Task: estimate the r2SCAN+U result for Ba2MnTeO6 (Fm-3m).
Answer: specific heat at constant volume at 298 K 0.369 J/(g K)

Task: estimate the DFT-r2SCAN result for Hf₂ZnGa (#38).
Answer: interband imaginary permittivity ε″ at 0.5 eV 30, interband imaginary permittivity ε″ at 0.75 eV 27, interband imaginary permittivity ε″ at 1 eV 17, interband imaginary permittivity ε″ at 1.25 eV 15, interband imaginary permittivity ε″ at 1.5 eV 14 and interband imaginary permittivity ε″ at 2 eV 11

Task: estimate the DFT-r2SCAN result for NiAgSn₂ (#164).
Answer: ρλ product along the least favorable axis 17.4 ×10⁻¹⁶ Ω m²

Q: What does DFT-r2SCAN give for Sr₂CuMnO₃S (#129)?
A: The interband imaginary permittivity ε″ at 3 eV is 1.2 and the interband imaginary permittivity ε″ at 5 eV is 4.3.

Q: What does DFT-r2SCAN give for HfZrSb (#129)?
A: The D(E_F) with spin-orbit interaction is 0.64 per eV per atom.

Task: estimate the r2SCAN+rVV10 result for amorphous Zn₀.₄₁Ga₀.₃₂In₀.₂₇O₁.₂₉ (remark: a learned potential made the glass).
Answer: mean Z*_Ga 2.84 e, mean Z*_In 3.20 e, mean Z*_O -2.05 e and mean Z*_Zn 2.13 e

Q: What does r2SCAN+U give for Ba4MnSn3O12 (Im-3m) (at 600 K)?
A: The cubic anharmonicity of the forces at classical thermal amplitudes as a percentage of the harmonic term is 22 and the percent 4-phonon contribution to τ⁻¹ of heat-carrying phonons is 14.

Q: What does r2SCAN with HSE06 band edges give for SrMgSbF (#129)?
A: The p-type pinning energy E_pin(p) − E_VBM is -0.10 eV and the depth of the n-type pinning level below E_C is -0.12 eV.

Q: What does DFT-r2SCAN give for Sr₂ScAlS₅ (#36) (T = 300 K)?
A: The median heat-carrier speed in the most thermally conductive direction is 1.7 km s⁻¹ and the median heat-carrier lifetime in the most thermally conductive direction is 4.8 ps.

Task: estimate the DFT-r2SCAN result for La2NiIrZn4 (Amm2).
Answer: occupation n_5d per Ir atom 8.3, iridium 5d band centre (filled states only, Fermi level at zero) -2.54 eV, occupation n_3d per Zn atom 9.9 and zinc 3d band centre (filled states only, Fermi level at zero) -7.23 eV

Q: What does DFT-r2SCAN give for VS (#63)?
A: The rms vibrational amplitude of vanadium along a single axis at T = 298 K is 0.075 Å and the rms vibrational amplitude of sulfur along a single axis at T = 298 K is 0.071 Å.

Task: estimate the DFT-HSE06 result for Na₂Co(PO₄)F (#60).
Answer: maximum absolute site-projected moment within Co spheres 2.64 μ_B